r2SCAN+rVV10 predicts that CdGa4Bi4S [R3m] has a states at the Fermi level per eV per atom of its element (Cd 4d) of 0.00, a states at the Fermi level per eV per atom of its element (Ga 4s) of 0.001, a states at the Fermi level per eV per atom of its element (Ga 4p) of 0.011, a states at the Fermi level per eV per atom of its element (Bi 6s) of 0.00, a states at the Fermi level per eV per atom of its element (Bi 6p) of 0.031 and a states at the Fermi level per eV per atom of its element (S 3p) of 0.001.
DFT (r2SCAN) predicts that MgZr12Al3 [P4/mmm] has a states at the Fermi level per eV per atom of its element (Zr 4d) of 0.93 and a states at the Fermi level per eV per atom of its element (Al 3p) of 0.19.
DFT (r2SCAN) gives Au₄GaSnSb₂ [I4/mmm, No. 139] a states at the Fermi level per eV per atom of its element (Au 5d) of 0.097, a states at the Fermi level per eV per atom of its element (Ga 4s) of 0.090, a states at the Fermi level per eV per atom of its element (Ga 4p) of 0.38, a states at the Fermi level per eV per atom of its element (Sn 5s) of 0.047, a states at the Fermi level per eV per atom of its element (Sn 5p) of 0.68 and a states at the Fermi level per eV per atom of its element (Sb 5s) of 0.048.
DFT (r2SCAN) predicts that SrFeRhSi₂ [I-4m2, No. 119] has a states at the Fermi level per eV per atom of its element (Sr 4d) of 0.25, a states at the Fermi level per eV per atom of its element (Fe 3d) of 0.84, a states at the Fermi level per eV per atom of its element (Rh 4d) of 0.27 and a states at the Fermi level per eV per atom of its element (Si 3p) of 0.20.
DFT (r2SCAN) predicts that Sc₆BiAs₂P₃ [C2/m, No. 12] has a states at the Fermi level per eV per atom of its element (Sc 3d) of 0.18, a states at the Fermi level per eV per atom of its element (Bi 6s) of 0.001, a states at the Fermi level per eV per atom of its element (Bi 6p) of 0.20, a states at the Fermi level per eV per atom of its element (As 4s) of 0.001, a states at the Fermi level per eV per atom of its element (As 4p) of 0.085 and a states at the Fermi level per eV per atom of its element (P 3p) of 0.065.
DFT (r2SCAN) predicts that YMgIn [P63/mmc] has a states at the Fermi level per eV per atom of its element (Y 4d) of 1.10, a states at the Fermi level per eV per atom of its element (In 5s) of 0.007 and a states at the Fermi level per eV per atom of its element (In 5p) of 0.40.
DFT (r2SCAN) gives TiNiRuPt [Pmmm, No. 47] a states at the Fermi level per eV per atom of its element (Ti 3d) of 0.44, a states at the Fermi level per eV per atom of its element (Ni 3d) of 0.79, a states at the Fermi level per eV per atom of its element (Ru 4d) of 1.37 and a states at the Fermi level per eV per atom of its element (Pt 5d) of 0.46.
DFT (r2SCAN) predicts that TaCoNi₄ [F-43m, No. 216] has a states at the Fermi level per eV per atom of its element (Ta 5d) of 0.49, a states at the Fermi level per eV per atom of its element (Co 3d) of 0.44 and a states at the Fermi level per eV per atom of its element (Ni 3d) of 0.41.
DFT (r2SCAN) gives Y₃Cu₄B₄C₃ [I4/mmm, No. 139] a states at the Fermi level per eV per atom of its element (Y 4d) of 0.37, a states at the Fermi level per eV per atom of its element (Cu 3d) of 0.11, a states at the Fermi level per eV per atom of its element (B 2p) of 0.26 and a states at the Fermi level per eV per atom of its element (C 2p) of 0.13.
DFT (r2SCAN) predicts that CsTaNiS₃ [P2₁/m, No. 11] has a states at the Fermi level per eV per atom of its element (Ni 3d) of 0.22, a states at the Fermi level per eV per atom of its element (Ta 5d) of 0.13 and a states at the Fermi level per eV per atom of its element (S 3p) of 0.040.
DFT (r2SCAN) gives Ti₃Ir₂Au₃ [P-62m, No. 189] a states at the Fermi level per eV per atom of its element (Ti 3d) of 1.13, a states at the Fermi level per eV per atom of its element (Ir 5d) of 0.16 and a states at the Fermi level per eV per atom of its element (Au 5d) of 0.14.
DFT (r2SCAN) predicts that TiVMnFe [P4mm] has a states at the Fermi level per eV per atom of its element (Ti 3d) of 0.47, a states at the Fermi level per eV per atom of its element (V 3d) of 0.43, a states at the Fermi level per eV per atom of its element (Mn 3d) of 0.48 and a states at the Fermi level per eV per atom of its element (Fe 3d) of 0.47.